1. KAg4AsO4 (space group F-43m): DFT (r2SCAN) volume of the conventional unit cell 670.0 Å³, number of atoms in the cell 40
2. orthorhombic NbNi2 (space group Immm, No. 71): DFT (PBEsol) volume of the conventional unit cell (6 atoms) 75.74 Å³
3. α-PbO2-type SnO2: DFT (r2SCAN) volume of the conventional unit cell (12 atoms) 142.4 Å³
4. tetragonal Sc2PtAg (space group P4/mmm, No. 123): PET-OMat-S (machine-learned potential) volume of the conventional unit cell 77.10 Å³, number of formula units Z 1, volume per atom 19.28 Å³
5. orthorhombic Y3CuS2 (space group Immm, No. 71): DFT (r2SCAN) volume of the conventional unit cell (Z = 2) 262.3 Å³
6. monoclinic Bi3Mn2O6Cl (space group P2/c, No. 13): r2SCAN+U+rVV10 volume of the conventional unit cell (Z = 4) 825.1 Å³, volume per atom 17.19 Å³
7. Sc3Pt2Cu3 (space group P-62m): DFT (r2SCAN) volume of the conventional unit cell 136.9 Å³, number of formula units Z 1
8. hexagonal Sr2PtSi3 (space group P6/mmm, No. 191): DFT (r2SCAN) volume of the conventional unit cell (Z = 2) 276.2 Å³